Computed values

[r²SCAN+D3(BJ)] InGa3PAs3 (Pmm2, No. 25): conventional cell volume = 184.9 Å³, number of formula units Z = 1
[PET-OMat-S (machine-learned potential)] CuAl intermetallic (Pm-3m, No. 221): cell volume (Z = 1) = 26.36 Å³
[r2SCAN] ZrPdIn2 (P4/mmm): unit cell volume (Z = 1) = 78.60 Å³
[r²SCAN+rVV10] barium calcium titanium oxide BaCaTi2O6 (P4mm, No. 99): unit cell volume = 120.6 Å³, number of formula units Z = 1
[r2SCAN] calcium mercury oxide Ca6HgO8 (Fm-3m, No. 225): unit cell volume = 871.2 Å³, number of formula units Z = 4
[PET-MAD-S 1.6 (machine-learned potential)] BaRa3F8 (Pm-3m): unit cell volume (Z = 1) = 261.5 Å³
[r²SCAN+rVV10] Ba5Ga2 intermetallic (Ibam, No. 72): cell volume = 1132 Å³, number of formula units Z = 4
[HSE06] magnesium aluminum selenide MgAl2Se4 (I-42m, No. 121): volume of the unit cell (14 atoms) = 353.8 Å³
[r2SCAN] MgPtSn2 intermetallic (Cmce, No. 64): volume of the conventional unit cell (32 atoms) = 707.2 Å³, volume per atom = 22.10 Å³
[HSEsol] yttrium titanium oxide YTiO3 (R3c, No. 161): conventional cell volume (hexagonal axes, Z = 6) = 347.8 Å³
[PET-OMat-S (machine-learned potential)] Hf2Sn2PI (P4mm, No. 99): cell volume V (6 atoms) = 135.7 Å³
[PBE] PbMnTeO6 (P312, No. 149): unit cell volume = 126.5 Å³, number of atoms in the cell = 9
[PET-OMat-S (machine-learned potential)] half-Heusler DyPtBi: conventional cell volume = 306.1 Å³, number of formula units Z = 4
[PBEsol] HfTiGeSi3 (C2, No. 5): cell volume = 183.5 Å³, number of formula units Z = 2
[MS2] sodium calcium antimonide NaCaSb (F-43m, No. 216): volume of the conventional unit cell = 401.1 Å³, number of formula units Z = 4
[r2SCAN] V4Cr intermetallic (R-3m, No. 166): cell volume V (hexagonal axes, 15 atoms) = 193.9 Å³